[HSE06+D3] ZrSiS (space group P4/nmm): c33 = 278 GPa, c44 = 104 GPa, c66 = 157 GPa
[r2SCAN+rVV10 with HSE06 band edges] rhombohedral IrF3(01-12)/HfO2(010) (Pbca) heterojunction: valence band step from HfO2 to IrF3 = 2.03 eV, conduction band step from HfO2 to IrF3 = -0.752 eV
[r2SCAN meta-GGA] La3BCCl3 (space group P21/m), (100) surface, ending in Cl over Cl and La: shift of the outer Cl atoms toward the vacuum, relative to the slab midplane = -0.01 Å
[r2SCAN+rVV10 shifted to the HSE06 gap] PtCaCl6 (space group C2/c): absorption threshold for vertical transitions at α = 1 μm⁻¹ = 3.42 eV, calculated absorption onset relative to the band gap = 0.13 eV, absorption threshold for vertical transitions at α = 10 μm⁻¹ = 3.59 eV, direct contribution to the absorption coefficient at 589 nm = 0.00 per μm, limiting efficiency of a 0.5-micrometre-thick solar cell based on the direct absorption spectrum = 1.7 %
[r2SCAN meta-GGA] TaSn2 (space group Fddd): Ta root mean square displacement (1D RMSD) at 298 K = 0.062 Å, Sn root mean square displacement (1D RMSD) at 298 K = 0.094 Å
[DFT (PBEsol)] NaCsPo (space group P4/nmm): ε(0) = 9.2
[r2SCAN meta-GGA] Hf4IrAg (space group P4/mmm): formation energy from the elements = -0.41 eV per atom
[revTPSS] TiCo2Si6 (space group P-3m1), -3% biaxial strain in the (11-20) plane, other dimensions held: electronic density of states near the Fermi level (within about 0.2 eV) = 0.341 states/eV per atom
[r2SCAN meta-GGA] ScNi4Cd (space group F-43m): resistivity temperature coefficient α at 300 K = 0.37 % per K, resistivity ρ at T = 77 K = 1.6 μΩ·cm, lowest 8 nm nanowire resistivity among the three axes at 300 K = 30 μΩ·cm, current-weighted average electron MFP ⟨ℓ⟩ at 300 K = 11 nm, Drude scattering time τ at 300 K = 28 fs, κ_el at 300 K from the Wiedemann–Franz relation = 62 W/m-K
[r2SCAN meta-GGA] MnCaGe2O7 (space group C2), Cl-on-O substitution (site 2 of 4), 1 in every 21 substituted: total spin moment per cell = 10 μB, largest on-site spin moment = 3.311 μB
[r2SCAN meta-GGA] Ag5MgCa2 (space group I4/mmm): spectral reflectance R(λ) at 450 nm = 69 %, spectral reflectance R(λ) at 550 nm = 60 %, spectral reflectance R(λ) at 633 nm = 65 %, spectral reflectance R(λ) at 650 nm = 68 %
[HSE06 hybrid DFT] a-Al2O3, Cl-on-O substitution (remark: this method failed its lab check; a learned potential made the glass; the carrier often lies away from the defect): standard deviation over sites of the +1/0 transition level above the valence band edge = 0.17 eV, standard deviation over sites of the 0/-1 transition level above the valence band edge = 0.18 eV, standard deviation over sites of the +1/-1 transition level above the valence band edge = 0.10 eV
[r2SCAN meta-GGA] AlHfS2 (space group R-3m): calculated bandgap = 0.00 eV
[derived from diffusion Monte Carlo on cohesion (with LDA's fixed nodes) and from the RPA on formation and cohesion (on r2SCAN's orbitals)] α-MgSO4: RPA underestimate of E_coh = 0.29 eV per atom
[r2SCAN meta-GGA] MgBaAsF (space group P4/nmm), 600 K: median MFP of heat-carrying phonons = 8.9 nm, v_median of heat-carrying phonons = 2.0 km/s, median heat-carrier lifetime = 5.2 ps
[r2SCAN meta-GGA] Ir3FeCa2Si4 (space group P-4m2): formation energy from the elements = -0.78 eV per atom
[r2SCAN + SOC] K2Se5 (space group P2_12_12_1): bandgap (r2SCAN, SOC included) = 1.02 eV
[r2SCAN + SOC] α-RuP4 (space group P2_1/c) (remark: The undoped crystal's own electrons and holes change the coefficient by 10 μV/K or more up to 10¹⁹ per cm³ at 900 K, and the second set's often at heavier doping and lower temperature too. Those values hang on the gap, and on giving electrons and holes the same relaxation time. r2SCAN usually makes a gap too narrow. HSE06 gives these bands a gap of 1.49 eV): electrical conductivity per relaxation time σ/τ of the undoped material at 600 K = 0.0022 ×10¹⁸ per Ω m s, electrical conductivity per relaxation time σ/τ of the undoped material at 900 K = 0.089 ×10¹⁸ per Ω m s
[r2SCAN meta-GGA] Ga4Au2YCa (space group Amm2) (remark: metallic, and in good metals electrons carry most of the heat): κ_el at 300 K from the Wiedemann–Franz relation = 31 W/m-K, Pugh's ductility index (B/G) = 1.66, speed of sound (longitudinal) = 4.31 km/s, shear-wave speed c_s = 2.49 km/s, mean sound speed = 2.76 km/s, Debye temperature (Θ_D) = 307 K, amorphous limit of the lattice thermal conductivity = 0.72 W/m-K
[r2SCAN + SOC] CsNa3P4O12·4H2O (space group Imm2), holes (remark: The holes are so heavy that they may hop rather than move in bands, which the calculation assumes): maximum S²σ/τ at 300 K = 3.4 ×10¹⁰ W/(m K² s), maximum S²σ/τ at 600 K = 3.1 ×10¹⁰ W/(m K² s), maximum S²σ/τ at 900 K = 3.1 ×10¹⁰ W/(m K² s)
[r2SCAN meta-GGA] Au6Pd12Sb (space group R-3): EFG tensor eigenvalue V_zz for Sb = 0.97 ×10²¹ V/m², electric field gradient asymmetry η at the antimony nucleus = 0.00, Sb NQCC (absolute value) = 12.8 MHz, Sb NQR frequency ν_NQR (highest line) = 3.83 MHz
[r2SCAN meta-GGA] MgY4 (space group R-3m): unscreened Drude plasma energy = 2.64 eV, smallest eigenvalue of the unscreened plasma frequency tensor = 1.47 eV, energy of the lowest plasmon mode = 11.73 eV, plasmonic quality factor −ε_1/ε_2 at 633 nm = 0.25, α_s (opaque sample) = 43 %, fraction of daylight transmitted by a 10-nm-thick film = 28 %
[r2SCAN+U] Co2CuNaF8 (space group Cmmm): local magnetic moment on Cu = -1.04 μB, local magnetic moment on Co = 2.68 μB
[r2SCAN meta-GGA] Al20Cr2Ce(110) surface (space group Fd-3m), top layer CrAl, then 2 Al and, on the other side, top layer 2 Al, then 5 Al: surface energy γ̄ (mean of top and bottom surfaces) = 1.24 J/m^2, mean tensile surface stress τ (in-plane average) = 2.0 N/m